{"formula": "4H-CdBr2", "case": "nanosheet, 1 monolayer", "xc": "rVV10", "cleavage energy [J m⁻²]": 0.26}
{"formula": "Hf2Zr2SnS10", "sg": "C2/m, #12", "case": "nanosheet, N = 2 layers", "xc": "PET-OMat-S+D3(BJ) (machine-learned potential)", "cleavage energy [J m⁻²]": 0.41}
{"formula": "Hf3VTe8", "sg": "R-3m, #166", "case": "nanosheet, N = 2 layers", "xc": "rev-vdW-DF2", "remark": "doubtful", "cleavage energy [J m⁻²]": 0.26}
{"formula": "ordered PdTeSe0.5S0.5", "sg": "P3m1, #156", "case": "nanosheet, N = 3 layers", "xc": "rVV10", "cleavage energy [J m⁻²]": 0.93}
{"formula": "SnSSe", "sg": "C2/m, #12", "case": "nanosheet, 1 monolayer", "xc": "r²SCAN+D3(BJ)-ATM", "cleavage energy [J m⁻²]": 0.23}
{"formula": "GeC", "sg": "P2/m, #10", "case": "nanosheet, N = 2 layers", "xc": "r²SCAN+D3(BJ)", "cleavage energy [J m⁻²]": 0.44}
{"formula": "GeGaSbSe", "sg": "P3m1, #156", "case": "nanosheet, N = 2 layers", "xc": "DFT-LDA", "cleavage energy [J m⁻²]": 0.22}
{"formula": "Y2GeCl2", "sg": "R-3m, #166", "case": "nanosheet, 1 monolayer", "xc": "rVV10", "cleavage energy [J m⁻²]": 0.26}
{"formula": "BiSF", "sg": "P3m1", "case": "sheet, 2 layers", "xc": "DFT-LDA", "cleavage energy [J m⁻²]": 0.43}
{"formula": "NbSe2IBr", "sg": "P-1, #2", "case": "nanosheet, N = 2 layers", "xc": "rVV10", "cleavage energy [J m⁻²]": 0.33}
{"formula": "Sr2SeBr2", "sg": "R-3m, #166", "case": "nanosheet, N = 3 layers", "xc": "rVV10", "cleavage energy [J m⁻²]": 0.22}
{"formula": "ordered In0.5Al0.5Cl3", "sg": "C2, #5", "case": "nanosheet, N = 3 layers", "xc": "MACE-MPA-0+D3(BJ) (machine-learned potential)", "cleavage energy [J m⁻²]": 0.21}
{"formula": "AsSeCl", "sg": "P21/m", "case": "sheet, 2 layers", "xc": "PBEsol+D3(BJ)", "cleavage energy [J m⁻²]": 0.44}
{"formula": "ZrSnS4", "sg": "Pmc21, #26", "case": "nanosheet, 1 monolayer", "xc": "r²SCAN+D3(BJ)", "cleavage energy [J m⁻²]": 0.30}
{"formula": "CeH2P2O6", "sg": "P-3m1, #164", "case": "nanosheet, N = 2 layers", "xc": "rVV10", "cleavage energy [J m⁻²]": 0.30}
{"formula": "W2SnS5Te", "sg": "Cm, #8", "case": "nanosheet, N = 2 layers", "xc": "rVV10", "cleavage energy [J m⁻²]": 0.45}
{"formula": "BeTlSbCl6", "sg": "P3, #143", "case": "nanosheet, 1 monolayer", "xc": "rev-vdW-DF2", "cleavage energy [J m⁻²]": 0.42}
{"formula": "Nb2WS4Se2", "sg": "Cm, #8", "case": "nanosheet, 1 monolayer", "xc": "BEEF-vdW", "cleavage energy [J m⁻²]": 0.26}
{"formula": "CaMgP2Se6", "sg": "R3, #146", "case": "nanosheet, N = 4 layers", "xc": "MACE-MPA-0+D3(BJ) (machine-learned potential)", "cleavage energy [J m⁻²]": 0.30}
{"formula": "Mo2SeTe3", "sg": "Cm", "case": "sheet, 1 layer", "xc": "rVV10", "cleavage energy [J m⁻²]": 0.46}
{"formula": "LaTlI", "sg": "P-3m1, #164", "case": "nanosheet, N = 2 layers", "xc": "r²SCAN+D3(BJ)", "cleavage energy [J m⁻²]": 0.21}
{"formula": "PbO", "sg": "Pnma, #62", "case": "nanosheet, 1 monolayer", "xc": "vdW-DF", "cleavage energy [J m⁻²]": 0.28}
{"formula": "CdAlCl4", "sg": "P-1", "case": "sheet, 1 layer", "xc": "PET-MAD-S 1.6+D3(BJ) (machine-learned potential)", "cleavage energy [J m⁻²]": 0.18}
{"formula": "PdPS", "sg": "Pbcn", "case": "sheet, 1 layer", "xc": "rVV10", "cleavage energy [J m⁻²]": 0.52}
{"formula": "HgTeSe2", "sg": "C2/m", "case": "sheet, 5 layers", "xc": "r²SCAN+D3(BJ)", "cleavage energy [J m⁻²]": 0.54}
{"formula": "WVS4", "sg": "Pmma", "case": "sheet, 2 layers", "xc": "BEEF-vdW", "cleavage energy [J m⁻²]": 0.28}